First-principles data

Crystal & Symmetry & Functional & Result \\
\hline
β-ZnP$_{2}$ & - & HSE06 + spin-orbit coupling & undoped Seebeck coefficient at 900 K in the density-of-states scattering model -117 μV K⁻¹ \\
SrCd$_{2}$As$_{2}$ & P$\bar{3}$m1 & HSE06 + spin-orbit coupling & undoped Seebeck coefficient at 600 K in the density-of-states scattering model -698 μV K⁻¹; undoped Seebeck coefficient at 900 K in the density-of-states scattering model -468 μV K⁻¹ \\